Calculated properties

compound	symmetry	method	remark	result
InK6O3	No. 12	r²SCAN+rVV10	-	magnetic moment 0.00 μB per formula unit
Heusler MnRu2Si	No. 225	B3LYP	in its own antiferromagnetic order	net magnetic moment 0.00 μB per formula unit
Pt3OsSb3As3Te2	No. 1	r²SCAN+rVV10	-	magnetic moment per formula unit 0.00 μB
Al2CdPt3	No. 191	r²SCAN	-	magnetic moment 0.00 μB/formula unit
SnIn2Te	No. 122	r²SCAN+rVV10	-	net magnetic moment per f.u. 0.00 Bohr magnetons
PdPtFe2	No. 123	r²SCAN	-	magnetic moment 7.04 μB/formula unit
TlFeAs	No. 123	r²SCAN	-	total spin moment 0.00 μB/formula unit
AlCuTeSe	No. 24	r²SCAN+rVV10	-	net moment per formula unit 0.00 μB